{"formula": "cubic Ni5MnSe8", "sg": "F-43m", "xc": "DFT-r2SCAN", "logarithmic volume derivative of the magnetic moment": 1.83, "inverse volume compressibility [GPa]": 77.9}
{"formula": "MnFeZnGa", "sg": "I-4m2", "xc": "DFT-r2SCAN", "magnetization [T]": 1.20, "spin polarization at EF [%]": -28}
{"formula": "amorphous Cu70Co20Ca10", "xc": "DFT-r2SCAN", "remark": "a learned potential made the glass", "mass density [g/cm3]": 7.396, "E_form [eV/atom]": 0.105}
{"formula": "orthorhombic Bi2Se3", "sg": "Pnma", "case": "interstitial Bi", "xc": "r2SCAN+rVV10 with HSE06 band edges", "emission FWHM at room temperature for hole capture in charge state +1 [eV]": 0.29}
{"formula": "monoclinic BaMg2Ga2N4", "sg": "Cm", "xc": "DFT-r2SCAN", "remark": "signs depend on the cell's orientation", "linear electro-optic coefficient r31 [pm/V]": -2.15, "linear electro-optic coefficient r62 [pm/V]": 1.95, "linear electro-optic coefficient r33 [pm/V]": 1.85, "linear electro-optic coefficient r53 [pm/V]": -1.82, "linear electro-optic coefficient r11 [pm/V]": -1.65, "linear electro-optic coefficient r21 [pm/V]": 1.21}
{"formula": "trigonal Zr3S5Te", "sg": "P3m1", "xc": "DFT-HSE06", "calculated band gap [eV]": 0.00}
{"formula": "cubic Sc2PtGe", "sg": "Fm-3m", "xc": "DFT-r2SCAN", "volume per atom [A^3/atom]": 18.4}
{"formula": "hexagonal In3AuAl3Ge2", "sg": "P-62m", "case": "+2.4% biaxial strain in the (10-10) plane, other dimensions held", "xc": "DFT-HSE06", "calculated band gap [eV]": 0.00}
{"formula": "rhombohedral La2Mn2Ni15", "sg": "R-3m", "xc": "DFT-r2SCAN", "unsigned quadrupole coupling constant (QCC) of Mn [MHz]": 37.2, "highest Mn NQR frequency [MHz]": 11.2}
{"formula": "monoclinic Sn3Se2Cl2", "sg": "C2/m", "xc": "r2SCAN+rVV10 shifted to the HSE06 gap", "calculated absorption onset relative to the band gap [eV]": 0.52, "direct absorption edge (α = 10 μm⁻¹) [eV]": 1.97, "η_max of an ideal 0.5 μm thick solar cell (direct transitions only) [%]": 18.3}
{"formula": "orthorhombic YCr6Ge6", "sg": "Amm2", "xc": "DFT-r2SCAN", "G-modulus [GPa]": 79.8, "E-modulus [GPa]": 182, "Poisson's coefficient ν": 0.14, "ρ [g/cm3]": 6.75, "inverse volume compressibility [GPa]": 79.7, "AU": 0.24}
{"formula": "tetragonal Hf2TiRh", "sg": "P4/mmm", "xc": "DFT-r2SCAN", "hyperbolic bandwidth [eV]": 0.00, "⟨ε2^inter⟩ (800–2500 nm)": 31}
{"formula": "Ti6Ir5Ge", "sg": "C2/m", "xc": "DFT-r2SCAN", "nearest-neighbour Ti–Ir distance [Å]": 2.62, "nearest-neighbour Ti–Ge distance [Å]": 2.70}
{"formula": "K2Sc2Sb2S", "sg": "I4/mmm", "xc": "r2SCAN+rVV10", "absorption cross section per unit volume of a small sphere in water from 400 to 700 nm [μm²/μm³]": 13, "absorption cross section per unit volume of a small sphere in water from 700 to 1350 nm [μm²/μm³]": 4.0}
{"formula": "LaRu2SiAs", "sg": "I4mm", "case": "+1% biaxial strain in the (001) plane, other dimensions held", "xc": "DFT-r2SCAN", "average DOS within approximately ±0.2 eV of the Fermi level [states/eV per atom]": 0.418, "strain energy per atom [meV per atom]": 4.222, "average in-plane stress (tensile positive) [GPa]": 3.650}
{"formula": "Na2CN2", "sg": "C2/m", "xc": "DFT-r2SCAN", "Vzz at the Na nucleus [×10²¹ V/m²]": 0.82, "quadrupole asymmetry parameter for sodium": 0.26, "unsigned quadrupole coupling constant (QCC) of Na [MHz]": 2.07, "highest Na NQR frequency [MHz]": 1.05, "Vzz at the C nucleus [×10²¹ V/m²]": -3.99, "quadrupole asymmetry parameter for carbon": 0.01}
{"formula": "monoclinic Zr2NiGe2", "sg": "C2/m", "xc": "DFT-r2SCAN", "absorptive part of the interband relative permittivity at 3 eV": 16, "absorptive part of the interband relative permittivity at 5 eV": 11}
{"formula": "NiCo", "sg": "Pm-3m", "xc": "DFT (LDA)", "total magnetic moment per atom [Bohr magnetons per atom]": 1.12, "experimental value": "NiCo (Fm-3m): saturation moment per atom 1.2 μB (extrapolated to 0 K and infinite field, magnetic induction)"}
{"formula": "orthorhombic Fr2SnAs2", "sg": "Ibam", "xc": "r2SCAN+rVV10", "band center ε_4p − E_VBM of occupied As states [eV]": -1.57}
{"formula": "cubic trimagnesium dinitride", "sg": "Ia-3", "case": "magnesium vacancy (V_{Mg})", "xc": "r2SCAN with HSE06 band edges", "ZPL energy for electron capture by the -1 charge state [eV]": 1.09, "Franck-Condon shift dFC for capture of an electron by a center of charge -1 [eV]": 0.54, "⟨ħω⟩ (e⁻ capture, initial q = -1) [meV]": 65, "lower-bound estimate of the Huang–Rhys parameter S for electron trapping in charge state -1": 8.4, "classical activation energy for non-radiative electron capture by a centre of charge -1 [eV]": 0.14, "luminescence band maximum for radiative capture of an electron by the defect with charge -1 [eV]": 0.55}
{"formula": "rhombohedral Ce6SbS12", "sg": "R-3", "xc": "r2SCAN+rVV10", "average QTAIM charge of Ce [e]": 1.95, "average QTAIM charge of Sb [e]": 1.58, "average QTAIM charge of S [e]": -1.11}
{"formula": "AlN", "sg": "Fm-3m", "xc": "r2SCAN shifted to the HSE06 gap", "direct absorption edge (α = 10 μm⁻¹) [eV]": 8.21, "direct absorption coefficient at 589 nm [per μm]": 0.00, "η_max of an ideal 0.5 μm thick solar cell (direct transitions only) [%]": 0.0}
{"formula": "orthorhombic LaRu2Si", "sg": "Cmcm", "xc": "DFT-r2SCAN", "remark": "metallic, and in good metals electrons carry most of the heat", "K/G": 2.78, "longitudinal speed of sound [km s⁻¹]": 5.10, "vt [km s⁻¹]": 2.51, "mean acoustic wave velocity [km s⁻¹]": 2.82, "characteristic Debye temperature Θ [K]": 315, "minimal lattice thermal conductivity (k_min) [W/(m·K)]": 0.79}
{"formula": "TiC on AlGaN2(10-10)", "xc": "DFT-r2SCAN", "γ_int [J m⁻²]": 0.62}